Computed values

tetragonal In2BP2As (#119) was studied in PBE+D3 (remark: doubtful), where its DOS within ~0.2 eV of EF equals 0.067 states/eV per atom.
A15 V3Sb (Pm-3n) was studied in PBE (remark: doubtful), where its DOS within ~0.2 eV of EF equals 0.558 states/eV per atom.
rhombohedral antimony ((0001)-plane biaxial strain: -2%) was studied in PBE (remark: doubtful: the k-mesh, or the interpolation on it, may be too coarse), where its DOS within ~0.2 eV of EF equals 0.144 states/eV per atom.
cubic Zn2AuGe (#216) was studied in PBEsol, where its DOS within ~0.2 eV of EF equals 0.462 states/eV per atom and its Fermi velocity averaged over the Fermi surface equals 9.659 10⁵ m/s.